We ran PET-OMat-S (machine-learned potential) on trigonal BeCaHSb (#156) and found that its incompressibility is 53 GPa.
We ran r2SCAN meta-GGA on tetragonal Al6SrZn2 (#123) and found that its volume is 18.4 Å³ per atom.
When an iodine-on-selenium substitution (I_Se) (next to 3 In) in rhombohedral In4Se8Sn (#160) (site fraction 1/16) is calculated with DFT (PBEsol), the DOS within ~0.4 eV of EF is 0.135 states/eV per atom.
When tetragonal AuCoTa2 (#129) is calculated with r2SCAN meta-GGA, the volume is 16.1 Å³ per atom.
We ran r²SCAN+rVV10 shifted to the HSE06 gap on monoclinic Ga4GeSe7 (#7) and found that its index of refraction along b at a wavelength of 589 nm is 2.80, its principal refractive index at 589 nm (5° from a) is 2.81 and its refractive index (589 nm, nearly ⊥ ab plane) is 2.93.
When Mg4Au5Cu (P4/mmm) is calculated with r2SCAN meta-GGA, the DOS within ~0.4 eV of EF is 0.259 states/eV per atom.
We ran r2SCAN meta-GGA on ZrPdAuGa (F-43m) and found that its formation energy from the elements is -0.61 eV/atom.
When tetragonal Pt8Ta (#139) is calculated with r2SCAN meta-GGA, the principal EFG component Vzz at the Ta site is -2.50 ×10²¹ V/m², the electric field gradient asymmetry η at the tantalum nucleus is 0.00, the absolute value of the nuclear quadrupole coupling constant of tantalum is 191 MHz and the highest pure quadrupole resonance frequency of tantalum is 41.0 MHz.